I-42d CuBS2(110) on R3m InSe(0001) / r²SCAN+rVV10 with HSE06 band edges / valence band offset E$_v$(CuBS$_2$) − E$_v$(InSe): -0.46 eV / conduction band offset E$_c$(CuBS$_2$) − E$_c$(InSe): 1.15 eV
Sr$_2$PdO$_3$(001) [Immm] grown on SeO$_2$(100) [P4$_2$/mbc] / r²SCAN+rVV10 with HSE06 band edges / valence band offset E$_v$(Sr$_2$PdO$_3$) − E$_v$(SeO$_2$): 1.74 eV / conduction band offset E$_c$(Sr$_2$PdO$_3$) − E$_c$(SeO$_2$): -1.25 eV
P42/mnm NiF2(100) on R-3m CuCrO2(1-102) / r²SCAN+rVV10 with HSE06 band edges / valence band offset E$_v$(NiF$_2$) − E$_v$(CuCrO$_2$): -2.59 eV / conduction band offset E$_c$(NiF$_2$) − E$_c$(CuCrO$_2$): 0.14 eV
Ca$_3$Ti$_2$O$_7$(100) [Cmc2$_1$] grown on Si$_3$Ge(110) [P$\bar{4}$m2] [diamond structure (100)] / r²SCAN+rVV10 with HSE06 band edges / valence band offset E$_v$(Ca$_3$Ti$_2$O$_7$) − E$_v$(Si$_3$Ge): -3.74 eV / conduction band offset E$_c$(Ca$_3$Ti$_2$O$_7$) − E$_c$(Si$_3$Ge): -0.53 eV
SnS$_2$(0001) [P$\bar{3}$m1] grown on Al$_4$C$_3$(0001) [R$\bar{3}$m] / r²SCAN+rVV10 with HSE06 band edges / valence band offset E$_v$(SnS$_2$) − E$_v$(Al$_4$C$_3$): -1.22 eV / conduction band offset E$_c$(SnS$_2$) − E$_c$(Al$_4$C$_3$): -1.08 eV
CaI$_2$(0001) [P$\bar{3}$m1] grown on BaTiO$_3$(210) [P4mm] / r²SCAN+rVV10 with HSE06 band edges / valence band offset E$_v$(CaI$_2$) − E$_v$(BaTiO$_3$): -0.868 eV / conduction band offset E$_c$(CaI$_2$) − E$_c$(BaTiO$_3$): 0.127 eV
ZnS(110) [F$\bar{4}$3m] grown on K$_2$Se(111) [Fm$\bar{3}$m], fit 2 / r²SCAN+rVV10 with HSE06 band edges / valence band offset E$_v$(ZnS) − E$_v$(K$_2$Se): -2.39 eV / conduction band offset E$_c$(ZnS) − E$_c$(K$_2$Se): -1.95 eV
BaTiO$_3$(11$\bar{2}$0) [R3m] grown on Bi$_2$Se$_3$(0001) [R$\bar{3}$m] / r²SCAN+rVV10 with HSE06 band edges / valence band offset E$_v$(BaTiO$_3$) − E$_v$(Bi$_2$Se$_3$): -1.24 eV
InGaP$_2$(001) [P$\bar{4}$m2] [zincblende (100)] grown on ZnSnAs$_2$(100) [I$\bar{4}$2d], fit 4 / DFT-HSE06 (remark: not checked against measurements) / valence band offset E$_v$(InGaP$_2$) − E$_v$(ZnSnAs$_2$): -0.49 eV / conduction band offset E$_c$(InGaP$_2$) − E$_c$(ZnSnAs$_2$): 0.64 eV
ZnWO$_4$(110) [P2/c] grown on AgAlTe$_2$(110) [I$\bar{4}$2d] / r²SCAN+rVV10 with HSE06 band edges / valence band offset E$_v$(ZnWO$_4$) − E$_v$(AgAlTe$_2$): -3.90 eV / conduction band offset E$_c$(ZnWO$_4$) − E$_c$(AgAlTe$_2$): -1.52 eV
P-4m2 CdZnTe2(100) [zincblende (110)] on I-42d CuGaSe2(110) / r²SCAN+rVV10 with HSE06 band edges / valence band offset E$_v$(CdZnTe$_2$) − E$_v$(CuGaSe$_2$): -0.09 eV / conduction band offset E$_c$(CdZnTe$_2$) − E$_c$(CuGaSe$_2$): 0.07 eV
AgScSe$_2$(0001) [P$\bar{3}$m1] grown on BaZnO$_2$(10$\bar{1}$0) [P3$_1$21] / r²SCAN+rVV10 with HSE06 band edges / valence band offset E$_v$(AgScSe$_2$) − E$_v$(BaZnO$_2$): 1.76 eV / conduction band offset E$_c$(AgScSe$_2$) − E$_c$(BaZnO$_2$): -0.874 eV
Fd-3m Ge(110) on P-4m2 AlGaAs2(100) [zincblende (110)] / r²SCAN+rVV10 with HSE06 band edges (remark: not checked against measurements) / valence band offset E$_v$(Ge) − E$_v$(AlGaAs$_2$): 0.97 eV / conduction band offset E$_c$(Ge) − E$_c$(AlGaAs$_2$): -0.11 eV
P42/nmc HgI2(001) on Pm-3m RbCaF3(110), fit 3 / r²SCAN+rVV10 with HSE06 band edges / valence band offset E$_v$(HgI$_2$) − E$_v$(RbCaF$_3$): 3.34 eV / conduction band offset E$_c$(HgI$_2$) − E$_c$(RbCaF$_3$): -3.61 eV
Y$_3$TaO$_7$(010) [C222$_1$] grown on ZnGeN$_2$(010) [Pna2$_1$] / r²SCAN+rVV10 with HSE06 band edges / valence band offset E$_v$(Y$_3$TaO$_7$) − E$_v$(ZnGeN$_2$): -0.70 eV / conduction band offset E$_c$(Y$_3$TaO$_7$) − E$_c$(ZnGeN$_2$): 1.10 eV
MgS(100) [Fm$\bar{3}$m] grown on AgScO$_2$(01$\bar{1}$2) [R$\bar{3}$m] / r²SCAN+rVV10 with HSE06 band edges / valence band offset E$_v$(MgS) − E$_v$(AgScO$_2$): 0.487 eV / conduction band offset E$_c$(MgS) − E$_c$(AgScO$_2$): 0.799 eV
Na$_2$Te(110) [Fm$\bar{3}$m] grown on VFeSb(110) [F$\bar{4}$3m] / r²SCAN+rVV10 with HSE06 band edges / valence band offset E$_v$(Na$_2$Te) − E$_v$(VFeSb): -1.79 eV / conduction band offset E$_c$(Na$_2$Te) − E$_c$(VFeSb): -0.51 eV
BaSe(100) [Fm$\bar{3}$m] grown on CdTe(100) [F$\bar{4}$3m] / r²SCAN+rVV10 with HSE06 band edges / valence band offset E$_v$(BaSe) − E$_v$(CdTe): -0.830 eV / conduction band offset E$_c$(BaSe) − E$_c$(CdTe): 0.546 eV
I-42m Cu2CdGeTe4(110) on Cmc21 Al4CO4(010) / r²SCAN+rVV10 with HSE06 band edges / valence band offset E$_v$(Cu$_2$CdGeTe$_4$) − E$_v$(Al$_4$CO$_4$): 3.03 eV / conduction band offset E$_c$(Cu$_2$CdGeTe$_4$) − E$_c$(Al$_4$CO$_4$): -1.65 eV
K$_2$PdCl$_4$(111) [P4/mmm] grown on Se(10$\bar{1}$0) [P3$_1$21] / r²SCAN+rVV10 with HSE06 band edges / valence band offset E$_v$(K$_2$PdCl$_4$) − E$_v$(Se): -1.70 eV / conduction band offset E$_c$(K$_2$PdCl$_4$) − E$_c$(Se): -0.22 eV
Ia-3 Mg3P2(110) on Fm-3m BaSe(100) / r²SCAN+rVV10 with HSE06 band edges / valence band offset E$_v$(Mg$_3$P$_2$) − E$_v$(BaSe): 0.62 eV / conduction band offset E$_c$(Mg$_3$P$_2$) − E$_c$(BaSe): 0.19 eV
Sr$_3$V$_2$O$_8$(01$\bar{1}$5) [R$\bar{3}$m] grown on Ba$_3$V$_2$O$_8$(01$\bar{1}$5) [R$\bar{3}$m], fit 2 / r²SCAN+rVV10 with HSE06 band edges / valence band offset E$_v$(Sr$_3$V$_2$O$_8$) − E$_v$(Ba$_3$V$_2$O$_8$): 0.0828 eV / conduction band offset E$_c$(Sr$_3$V$_2$O$_8$) − E$_c$(Ba$_3$V$_2$O$_8$): -0.0265 eV
F-43m ZnS(110) on Immm CsS(101), fit 2 / r²SCAN+rVV10 with HSE06 band edges / valence band offset E$_v$(ZnS) − E$_v$(CsS): -0.135 eV / conduction band offset E$_c$(ZnS) − E$_c$(CsS): 0.565 eV
Ba$_5$Ta$_4$O$_{15}$(0001) [P$\bar{3}$m1] grown on FeP$_2$(001) [Pnnm] / r²SCAN+rVV10 with HSE06 band edges / valence band offset E$_v$(Ba$_5$Ta$_4$O$_{15}$) − E$_v$(FeP$_2$): -2.56 eV / conduction band offset E$_c$(Ba$_5$Ta$_4$O$_{15}$) − E$_c$(FeP$_2$): 0.175 eV
Ba$_2$ZrS$_4$(110) [I4/mmm] grown on WSe$_2$(0001) [P6$_3$/mmc] / r²SCAN+rVV10 with HSE06 band edges / valence band offset E$_v$(Ba$_2$ZrS$_4$) − E$_v$(WSe$_2$): -1.07 eV / conduction band offset E$_c$(Ba$_2$ZrS$_4$) − E$_c$(WSe$_2$): -1.12 eV
ZnSiAs$_2$(110) [I$\bar{4}$2d] grown on HgCdO$_2$(11$\bar{1}$) [C2/m] / r²SCAN+rVV10 with HSE06 band edges / valence band offset E$_v$(ZnSiAs$_2$) − E$_v$(HgCdO$_2$): 1.10 eV / conduction band offset E$_c$(ZnSiAs$_2$) − E$_c$(HgCdO$_2$): 0.947 eV
Sc$_2$O$_3$(110) [Ia$\bar{3}$] grown on HfO$_2$(110) [Fm$\bar{3}$m] / r²SCAN+rVV10 with HSE06 band edges / valence band offset E$_v$(Sc$_2$O$_3$) − E$_v$(HfO$_2$): -0.442 eV / conduction band offset E$_c$(Sc$_2$O$_3$) − E$_c$(HfO$_2$): -0.188 eV
LaBr$_3$(10$\bar{1}$0) [P6$_3$/m] grown on MoTe$_2$(0001) [P6$_3$/mmc] / r²SCAN+rVV10 with HSE06 band edges / valence band offset E$_v$(LaBr$_3$) − E$_v$(MoTe$_2$): -2.55 eV / conduction band offset E$_c$(LaBr$_3$) − E$_c$(MoTe$_2$): 0.642 eV
SiO$_2$(101) [P4$_1$2$_1$2] grown on LuPO$_4$(110) [I4$_1$/amd] / r²SCAN+rVV10 with HSE06 band edges / valence band offset E$_v$(SiO$_2$) − E$_v$(LuPO$_4$): -0.0274 eV / conduction band offset E$_c$(SiO$_2$) − E$_c$(LuPO$_4$): -0.762 eV
GeSe(001) [Pnma] grown on Ag$_2$O$_3$(010) [Fdd2] / r²SCAN+rVV10 with HSE06 band edges / valence band offset E$_v$(GeSe) − E$_v$(Ag$_2$O$_3$): 1.30 eV / conduction band offset E$_c$(GeSe) − E$_c$(Ag$_2$O$_3$): 0.93 eV
TiO$_2$(100) [P4$_2$/mnm] grown on CaI$_2$(0001) [P$\bar{3}$m1] / r²SCAN+rVV10 with HSE06 band edges / valence band offset E$_v$(TiO$_2$) − E$_v$(CaI$_2$): -1.36 eV / conduction band offset E$_c$(TiO$_2$) − E$_c$(CaI$_2$): -2.27 eV
Ga$_2$AsP(112) [P$\bar{4}$m2] [zincblende (110)] grown on Ge(110) [Fd$\bar{3}$m], fit 2 / r²SCAN+rVV10 with HSE06 band edges (remark: not checked against measurements) / valence band offset E$_v$(Ga$_2$AsP) − E$_v$(Ge): -0.79 eV / conduction band offset E$_c$(Ga$_2$AsP) − E$_c$(Ge): 0.30 eV